Computed values

* Cu, -2.25% biaxial strain in the (001) plane: DFT-r2SCAN ab-plane ρ × λ 6.550 10⁻¹⁶ Ω m², ρλ product along [001] 6.372 10⁻¹⁶ Ω m², mean in-plane stress σ∥ (positive = tensile) -4.476 GPa